r2SCAN+rVV10 run on Ga1 N5 O14 (#5), (311̄) surface plane (remark: may be polar) finished: surface energy γ = 0.34 J/m2
r2SCAN+rVV10+SOC run on Ca1 Cl1 N1 Sr1 (#164) finished: computed direct gap Eg,dir = 2.342 eV
r²SCAN run on ordered CdTe₀.₅Se₀.₅ (#160) finished: net spin moment = 0.00 μB per atom
r2SCAN+rVV10 run on Ag1 As1 Cu2 Te4 (#121) finished: lightness (L*) = 70, CIELAB red-green coordinate a* = -1, b* = 6, chroma C* = 6
r2SCAN+rVV10 run on Be1 K4 P2 (#166) finished: energy above the ground-state hull = 0.0 meV per atom, E_coh per atom = 2.61 eV per atom, ρ_calc = 1.71 g/cc
r²SCAN run on FeAuAl2 (P4/mmm) finished: Im ε_inter at ħω = 3 eV = 13, Im ε_inter at ħω = 5 eV = 9.7
r2SCAN+U run on B6 Ba2 Co1 O12 (#148), neutral vacancy on the Ba sublattice, barium chemical potential at its upper limit finished: change in total magnetic moment = 2 μ_B
r²SCAN run on Co2 Y1 Zn5 (#71) finished: unscreened intraband plasma energy = 3.73 eV, minimum unscreened plasma energy over polarizations = 3.15 eV, lowest plasmon energy = 13.29 eV, localized surface plasmon resonance quality factor −ε1/ε2 at 633 nm = 0.61, solar-weighted absorptance of an optically thick sample = 34 %, visible light transmittance of a 10 nm film = 22 %
PBEsol run on CsVOBrCl3 (P1), +2% biaxial strain in the (100) plane, other dimensions held (remark: without LO-TO splitting) finished: top zone-centre optical mode = 1046 cm⁻¹
HSE06 + spin-orbit coupling run on Rb2LiAlBi2 (Ibam) finished: smallest eigenvalue of the electron effective-mass tensor = 0.078 m_0, largest eigenvalue of the electron effective-mass tensor = 0.11 m_0, electron effective mass for density of states calculations = 0.084 m_0, electron effective density of states (Nc) at room temperature = 6.1e+17 cm^-3, mh = 0.34 m_0, hole effective mass along the lightest direction = 0.22 m_0
r²SCAN run on HfMo2O8 (P4/nnc) finished: ΔHf = -2.53 eV per atom
r²SCAN run on Au1 Mo1 Pd2 (#123) finished: DOS at the Fermi level (SOC included) = 0.56 per eV per atom
r²SCAN run on RbAu(SeO4)2 (C2/m) finished: conduction-band effective mass = 2.00 m_0
r2SCAN+rVV10 run on Ba2 K3 Pa1 Se6 (#12) finished: 3p-projected electron count per K site in the occupied bands = 6.0, VBM-referenced center of mass of the occupied K 3p partial DOS = -12.97 eV, 5p-projected electron count per Ba site in the occupied bands = 6.0, VBM-referenced center of mass of the occupied Ba 5p partial DOS = -11.89 eV, 6d-projected electron count per Pa site in the occupied bands = 2.8, 5f-projected electron count per Pa site in the occupied bands = 1.7
r2SCAN+rVV10 run on C₁₀H₁₀MnN₈O₆ (#2) finished: volume = 9.7 Å3/atom
r²SCAN run on Nb2RuPdSn2 (I-42d), (001) surface, ending in RuPd over Nb2Sn2, from the bulk band edges finished: surface electron affinity χ = 3.57 eV
r²SCAN run on Ra2AgO3 (Immm) finished: DOS at the Fermi level (SOC included) = 0.10 per eV per atom
r²SCAN run on Ba3 Cu1 O6 Pt1 (#15), temperature: 300 K finished: median mean free path of heat-carrying phonons = 35 nm, median heat-carrier speed = 2.3 km s⁻¹, τ_median of heat-conducting phonons = 14 ps
HSE06 run on ordered BaCaSi₀.₅Ge₀.₅O₄ (#6) finished: softest optical mode frequency at q = 0 (negative if unstable) = 16.24 cm⁻¹
r2SCAN shifted to the HSE06 gap run on LaPtO3 (Pbcm) finished: n(0) = 3.44, high-frequency relative permittivity = 11.8, long-wavelength birefringence = 2.114, birefringence Δn at 589 nm = 1.547, threshold energy for direct absorption of 1 per micrometer = 1.08 eV, computed absorption onset relative to the band gap = 0.07 eV
r²SCAN run on Al5 Os8 Re2 Ta5 (#87), (210) surface plane finished: surface energy γ = 3.06 J/m2
LDA run on Pt3Pd2Cu (P-3m1) (remark: doubtful: it includes the strain energy of another functional's geometry) finished: ΔHf = -0.05 eV per atom
r2SCAN+D3(BJ) run on CdI2-type HfSe₂, +1% [0001] uniaxial strain finished: softest optical mode frequency at q = 0 (negative if unstable) = 105.5 cm⁻¹, lattice thermal conductivity (κxx + κyy + κzz)/3 at room temperature = 9.222 W m⁻¹ K⁻¹, κ_lat ⊥ c at room temperature = 12.85 W m⁻¹ K⁻¹, κph ∥ c at room temperature = 1.964 W m⁻¹ K⁻¹, average κL at room temperature (isotopically pure) = 9.317 W m⁻¹ K⁻¹
LDA run on WTa5Al2 (P-4m2) (remark: doubtful: the average over energy may be far from the value at the Fermi level itself, and can even change the other way) finished: DOS within ~0.2 eV of EF = 1.328 states/eV per atom